Calculated properties

Bi2FeO(SeO3)2Cl3 [P21/m, #11] by HSE06 → calculated E_g^dir 3.11 eV, calculated electronic band gap E_g with SOC included 2.99 eV
Y6In2CO [Fm-3m, #225] by r²SCAN → ⟨q_Bader⟩(Y) 1.47 e, ⟨q_Bader⟩(In) -2.39 e, ⟨q_Bader⟩(C) -2.46 e, ⟨q_Bader⟩(O) -1.59 e
C16H10HgN4O2 [P-1, #2] by r²SCAN+rVV10 → calculated E_g^dir 2.02 eV, calculated electronic band gap E_g with SOC included 2.01 eV
CoVAsO6 [P-31c, #163] by r²SCAN+U → 4p-projected electron count per As site in the occupied bands 1.1, centroid of the occupied As 4p PDOS (E_VBM = 0) -5.83 eV, 2p-projected electron count per O site in the occupied bands 4.9, centroid of the occupied O 2p PDOS (E_VBM = 0) -3.02 eV
KTlSi [P-6m2, #187] by PBEsol → ΔE_f 0.10 eV/atom
TaRhSi [Pnma, #62] by r²SCAN+SOC (remark: doubtful: the average over energy may be far from the value at the Fermi level itself, and can even change the other way) → electronic DOS in a window of about ±0.4 eV centered on the Fermi energy 0.301 states/eV per atom
CuNiAlF6 [P-31c, #163] by HSE06 → magnitude of the largest Ni magnetic moment within atomic spheres 1.76 μB
(10-1) C18H10O3NSF5 surface [P21, #4] by r²SCAN+rVV10 → surface formation energy 0.13 J m⁻²